Simulation summary

Formula, Symmetry, Case, Functional, Mean electron mass [electron masses]
tetragonal CaInCr₂O₈, No. 119, -, r2SCAN+U, 2.40
monoclinic sodium hydrogen selenide, No. 11, +1.5% shear strain between [001] and [010], GLLB-SC, 0.35